DFT results

When triclinic Sr6Fe5O15 (P1, No. 1) is calculated with HSE06, the calculated band-gap energy is 1.86 eV.
We ran r2SCAN on hexagonal Ca2Mg3Zn3Ge3 (P-62m, No. 189) and found that its resistivity × MFP, worst axis is 53.6 ×10⁻¹⁶ Ω m².